Calculated properties

Task: estimate the r2SCAN result for Ti₅VRh₄ [P4/mmm].
Answer: density of states at the Fermi level 0.93 per eV per atom